Simulation summary

cubic Ir₇Ni [Fm3̄m] / r2SCAN (remark: without LO-TO splitting) / top optical phonon: 214 cm⁻¹
tetragonal MnCu₂Rb₂S₄ [P4₂/mcm] / HSE06 / computed gap of one spin: 3.21 eV
triclinic ordered Ge₀.₄₃₇₅Si₀.₅₆₂₅ [P1] / HSE06 / computed band gap: 1.06 eV
Im-3 IrP3(100) on P4/nmm LaOCl(001) / r2SCAN+rVV10 / work of separation: 0.28 J/m² / shortest distance across: 3.20 Å / interface dipole: -0.20 eV
Hg2OsF8 [P-1], 189Os Mössbauer spectrum / r2SCAN / isomer shift against a source of ¹⁸⁹Ir (Os): 1.13 mm/s
VMo3P2 [Immm] / r2SCAN / energy of formation: -0.50 eV per atom
hexagonal calcium disilicide [P6/mmm], lattice fixed to that of BaSi₂ / r2SCAN / lowest optical phonon at the zone centre (negative if imaginary): -200.0 cm⁻¹
tetragonal Ga₄Nb₂La [I4/mmm] / r2SCAN / electrons per atom (filled shells, Ga 4s): 1.0 / band centre from the Fermi level (filled shells, Ga 4s): -6.59 eV / electrons per atom (filled shells, Ga 4p): 2.1 / band centre from the Fermi level (filled shells, Ga 4p): -2.87 eV